CoNi3Ge2Si2 (Pm) was studied in r2SCAN, where its density of states within about 0.2 eV of the Fermi level equals 0.288 states/eV per atom.
the monoclinic Nb2Te3(100) surface (C2/m, no. 12) (18.6 Å slab) was studied in HSE06, where its density of states within about 0.2 eV of the Fermi level equals 0.385 states/eV per atom.
the tetragonal LaPtPdAl2(100) surface (P4/nmm, no. 129) (8.7 Å slab) was studied in HSE06, where its density of states within about 0.2 eV of the Fermi level equals 0.545 states/eV per atom.
Ti4C5 (I4/m) (on the lattice of Ti4N5) was studied in N12, where its density of states within about 0.2 eV of the Fermi level equals 0.359 states/eV per atom.
monoclinic Hf2PdSi2 (C2/m, no. 12) was studied in rev-vdW-DF2, where its density of states within about 0.2 eV of the Fermi level equals 0.390 states/eV per atom.
InAl2 (I4/mmm) was studied in vdW-DF3-opt1, where its density of states within about 0.2 eV of the Fermi level equals 0.422 states/eV per atom and its mean Fermi velocity equals 11.49 10⁵ m/s.
the tetragonal VW4Si3(101) surface (I4/mcm, no. 140) (6.4 Å slab) was studied in r2SCAN, where its density of states within about 0.2 eV of the Fermi level equals 0.713 states/eV per atom.
Within r2SCAN, Cu2SiSe4 (I-42m) (+0.8% biaxial strain in the (110) plane) is found to have a density of states within about 0.2 eV of the Fermi level of 0.811 states/eV per atom, an energy relative to the unstrained cell of 0.441 meV/atom and a mean in-plane stress, positive in tension of 0.535 GPa.